DFT results

With r2SCAN+rVV10, we obtain for Y3Pt2 (R-3) (remark: the magnetic order is undecided) a net moment of 0.05 μB per atom.